Simulation summary

Calculations on GeI2Lu2 (space group R-3m, no. 166) with hybrid DFT (HSE06) yield a calculated band gap Eg of 0.53 eV.
With DFT-PBEsol, we obtain for In2AlPSb2 (space group I-4m2) (on the lattice of Ga2AlPSb2) a calculated band gap Eg of 0.65 eV.
With revPBE, we obtain for C2HfTa (space group P4/nmm, no. 129) a calculated band gap Eg of 0.00 eV.
With hybrid DFT (HSE06), we obtain for a 2D sheet of Sb2Se2Te a calculated band gap Eg of 1.08 eV.
With hybrid DFT (HSE06), we obtain for LaN2Sc (space group P63/mmc, no. 194) a calculated band gap Eg of 1.05 eV.
Calculations on Ba2F2GaGe3 (space group P-4m2, no. 115) with DFT-PBEsol yield a calculated band gap Eg of 0.00 eV.
With hybrid DFT (HSE06), we obtain for Ag2Se4SiSr (space group I222, no. 23) a calculated band gap Eg of 0.97 eV.
Calculations on Mg2ZnTeO6 (space group P1) with PBE0 yield a calculated band gap Eg of 5.21 eV.